Computed values

rev-vdW-DF2 run on Mo2SeTe3 (P3m1, No. 156) finished: net moment per formula unit = 0.00 μB
r²SCAN+rVV10 run on BeCuGaSe3 (Cc, No. 9) finished: net moment per formula unit = 0.00 μB
HSE06 run on TlMo2F7 (Fm-3m) finished: net moment per formula unit = 0.00 μB
r²SCAN+rVV10 run on HgMgO4P (P-1, No. 2) finished: net moment per formula unit = 0.00 μB
r²SCAN+rVV10 run on SnTaSe2 (P63/mmc) finished: net moment per formula unit = 0.00 μB
r²SCAN+rVV10 run on Al2CS (I-42d, No. 122) finished: net moment per formula unit = 0.00 μB
optB88-vdW+U run on O2Pr2Se (P-3m1, No. 164) (remark: other calculations of this phase find no net moment) finished: net moment per formula unit = 4.0 μB
r²SCAN+rVV10 run on triclinic IrTe2 finished: net moment per formula unit = 0.00 μB
LDA run on Mn3Ni (I4/mmm, No. 139) finished: net moment per formula unit = 0.95 μB
r2SCAN run on Ac2MgO6Pb (P21/c, No. 14) finished: net moment per formula unit = 0.00 μB
GAM run on F5Rb2Ti (Immm, No. 71) (remark: other calculations of this phase find no net moment) finished: net moment per formula unit = 1.00 μB
r2SCAN run on Cl18EuK2Nb6 (R-3, No. 148) finished: net moment per formula unit = 6.98 μB